MACE-MPA-0 (machine-learned potential) run on TaCu2In (space group Fm-3m) finished: longitudinal sound speed in the polycrystalline material = 4.499 km s⁻¹, vt (polycrystal) = 2.133 km s⁻¹, Debye characteristic temperature from elastic data = 287.7 K
DFT-r2SCAN run on Hf5Zr (space group P-62m) finished: unscreened plasma energy of the conduction electrons = 3.94 eV, smallest principal Drude plasma energy ħω_p = 3.88 eV, first (lowest) plasmon energy = 9.15 eV, absorptance averaged over the solar spectrum in the opaque limit = 42 %, visible transmittance T_vis at a film thickness of 10 nm = 17 %, hyperbolic window width = 0.00 eV
DFT-r2SCAN run on NiRh2Se4 (space group C2/m) finished: avg. Bader vol. (Ni) = 11.1 Å^3, avg. Bader vol. (Rh) = 15.3 Å^3, avg. Bader vol. (Se) = 21.8 Å^3
DFT-HSE06 run on Zr6In2N (space group Fm-3m) finished: computed bandgap energy = 0.00 eV
PBEsol+SOC run on cubic tungstic oxide, +3.6% biaxial strain parallel to (111) finished: computed bandgap energy = 0.29 eV [lab value: unstrained WO3 (P21/c): band gap 2.7 eV (indirect)]
r²SCAN+rVV10 run on CaHAt2 (space group P-1) finished: avg. Bader charge (Ca) = 1.50 e, avg. Bader charge (H) = -0.02 e, avg. Bader charge (At) = -0.74 e
DFT-r2SCAN run on SrRh2SnP (space group P4/nmm) finished: principal component of the electric field gradient at the strontium site = 3.39 ×10²¹ V/m², (Vxx − Vyy)/Vzz at the Sr site = 0.00, magnitude of CQ(Sr) = 25.0 MHz, highest nuclear quadrupole resonance frequency of strontium = 4.16 MHz, principal component of the electric field gradient at the tin site = -13.1 ×10²¹ V/m², (Vxx − Vyy)/Vzz at the Sn site = 0.00
r²SCAN+D3(BJ) run on MgSc2Au2 (space group P4/mbm) finished: density of states N(E) averaged over approximately EF ± 0.2 eV = 0.751 states/eV per atom
r²SCAN+rVV10 run on Rb2Ce2MgS6 (space group C2/m) finished: a-axis hole mass mh,a = 2.5 m_0, effective hole mass parallel to b = 2.9 m_0, effective mass of holes along c* = 9.1 m_0
r²SCAN with HSE06 band edges run on H-terminated diamond(001)–ZrNi interface (remark: this method failed its lab check) finished: electron injection barrier = 4.05 eV, hole injection barrier = 1.25 eV
PBE0 run on Hf2InC MAX phase (space group P63/mmc) finished: average volume per atom = 17.6 Å³/atom
DFT-r2SCAN run on Sr2PtAgSn2 (space group Pmc21) finished: bulk elastic modulus = 61 GPa
r²SCAN+U run on CsRb2V3F12 (space group P-1) finished: distance to the convex hull = 26 meV per atom, crystallographic density Dx = 3.66 g/cc
r²SCAN+rVV10 run on scandium oxide bromide (ScOBr) (space group Pmmn), temp. 600 K finished: κph = 2.7 W m-1 K-1, lattice thermal conductivity κ_pure of isotopically pure material = 2.7 W m-1 K-1, lattice thermal conductivity at a grain size of 100 nm = 2.5 W m-1 K-1, thermal diffusivity due to phonons = 1.4 mm²/s, CV/V = 1.96 MJ/(m³ K), heat-capacity-weighted mean anharmonic linewidth relative to frequency (%) = 6.5
PET-OMat-S (machine-learned potential) run on TaRuRhGa (space group F-43m) finished: wavenumber of the lowest-lying optical phonon at the Brillouin zone centre (negative if imaginary) = 137.2 cm^-1
HSE06 + spin-orbit coupling run on NaH (space group Fm-3m), holes finished: thermoelectric power at 600 K and a carrier density of 1e+18 cm⁻³ = 828 μV/K, thermoelectric power at 600 K and a carrier density of 1e+19 cm⁻³ = 630 μV/K, thermoelectric power at 600 K and a carrier density of 1e+20 cm⁻³ = 432 μV/K, thermoelectric power at 600 K and a carrier density of 1e+21 cm⁻³ = 238 μV/K